First-principles data

| formula | space group | functional | result |
|---|---|---|---|
| CaCu5Al7 | Imm2, #44 | r²SCAN | resistivity times mean free path along worst axis 17.6 ×10⁻¹⁶ Ω m² |
| La3Ag2Ga | P-3m1, #164 | r²SCAN | resistivity times mean free path along worst axis 25.0 ×10⁻¹⁶ Ω m²; spin polarisation of current -18 % |
| CaMg3Ga | P2_1/m, #11 | r²SCAN | resistivity times mean free path along worst axis 23.7 ×10⁻¹⁶ Ω m² |
| Ti2In5 | P4/mbm, #127 | r²SCAN | resistivity times mean free path along worst axis 49.6 ×10⁻¹⁶ Ω m² |